Computed values

DFT-r2SCAN predicts that monoclinic SrIr₂Sb₂ in P2₁/m has an optical dielectric constant (real part, 633 nm) of -4.4 and an absorptive part ε2 of the complex permittivity for 633 nm light of 14.